First-principles data

CaNiSi (Pnma) was studied in r2SCAN, where its total spin moment equals 0.00 μB/formula unit. CrCo3 (Pmmn) was studied in r2SCAN (remark: doubtful), where its net magnetic moment equals 1.60 μB per formula unit. CsScMn2F10 (Pmma) was studied in PBE+U (remark: another spin order may be lower), where its net moment equals 7.99 μB/formula unit. Within r2SCAN, EuCo2Al9 (P6/mmm) is found to have a total spin moment of 7.03 μB per formula unit. Within PBE, K2MgFeF6 (C2/m) (remark: another spin order may be lower) is found to have a net magnetic moment of 4.0 μB per formula unit. Within r2SCAN, AgGa3As2Se2 (P-4m2) is found to have a net magnetic moment of 0.00 μB/formula unit. Within LDA+SOC, AuMnS2 (R-3m) is found to have a total magnetic moment of 2.00 μB per formula unit. AuMnSb (I-4m2) was studied in r2SCAN, where its magnetic moment per formula unit equals 0.00 μB. Within HSE06, ZnMn4O5 (I-4) is found to have a net magnetic moment of 0.00 μB/formula unit. Within HSE06, NaInTe2 (I4/mcm) is found to have a net moment per formula unit of 0.00 μB. Within r²SCAN+rVV10, In9Se8 (P-6m2) is found to have a total magnetization of 0.00 μB per formula unit. Within r²SCAN+rVV10, La2MgS3 (P-3m1) is found to have a magnetic moment of 0.00 μB per formula unit.